- MnCo5Ge2 [P4/mmm]: r²SCAN cell volume V (8 atoms) 91.84 Å³, volume per atom 11.48 Å³
- Zn2ScSn [P4/mmm]: rSCAN cell volume (4 atoms) 73.17 Å³, volume per atom 18.29 Å³
- Sc2HfZr [R3m]: r²SCAN unit cell volume (hexagonal axes) 282.1 Å³, number of formula units Z 3
- AuGa2 [Fm-3m]: PBE0 unit-cell volume (Z = 4) 228.7 Å³
- Ti2Ir3Ni2Al3 [P4mm]: PBEsol unit cell volume 132.6 Å³, number of atoms in the cell 10, volume per atom 13.26 Å³
- Li4As2O7 [C2/m]: PBE unit cell volume (Z = 2) 350.0 Å³
- InSnO2 [C2/m]: HSE06 volume of the conventional unit cell 125.6 Å³, number of formula units Z 2
- MnFe2IrO6 [C2/m]: r2SCAN+U cell volume 217.2 Å³, number of formula units Z 2, volume per atom 10.86 Å³
- AlSe [Pnnm]: r²SCAN cell volume V (8 atoms) 213.0 Å³
- GeNb2Te4 [P21/c]: r2SCAN+D4 unit cell volume 749.0 Å³, number of formula units Z 4, volume per atom 26.75 Å³
- CaRh2Se4 [Pnma]: r²SCAN unit-cell volume 565.3 Å³, number of formula units Z 4, volume per atom 20.19 Å³
- NaVSe2 [R-3m]: PET-OMat-S (machine-learned potential) volume of the unit cell (hexagonal axes, 12 atoms) 254.6 Å³
- stannite Cu2BeSnSe4 [I-42m]: r2SCAN+rVV10 unit cell volume 339.7 Å³, number of formula units Z 2
- CsK4I5 [Immm]: r2SCAN+rVV10 cell volume 916.8 Å³, number of formula units Z 2
- Nb2CuAl3 [R-3m]: PBEsol volume of the unit cell (hexagonal axes) 267.9 Å³, number of formula units Z 3, volume per atom 14.89 Å³
- CsRbNaIrCl6 [F-43m]: PBEsol volume of the conventional unit cell (40 atoms) 1045 Å³